Crystal, Symmetry, Theory, Result
BaCaSn, P4/nmm, r2SCAN, shear modulus 17.1 GPa; Young's modulus 42.8 GPa; Poisson ratio 0.25; density 4.20 g/cm³; hydrostatic bulk modulus 28.4 GPa; universal anisotropy index 0.35
CdBeTe2, "I-42d, tetragonal", r2SCAN+rVV10, shear modulus 24 GPa; Young's modulus 63 GPa